Computed values

According to GGA-PBE, Rb5AgSe3 (P-62m) has a cell volume of 383.5 Å³ and a number of formula units Z of 1.